r2SCAN+SOC gives barium manganese platinum oxide (Ba3Mn2PtO9) in R-3m an orbital moments (spins along c, Mn) of -0.003 μB.
r2SCAN+SOC gives intermetallic Hf6MnIn2 in P-62m an orbital moments (spins along c, Mn) of -0.042 μB and an orbital moments (spins along a, Mn) of -0.040 μB.